Calculated properties

[DD-RSH-CAM] tetragonal lead(II) titanate (space group #99), Fe in an interstitial position (Fe_{i}) (remark: further charges may be stable): average phonon energy for electron capture in charge state +3 = 73 meV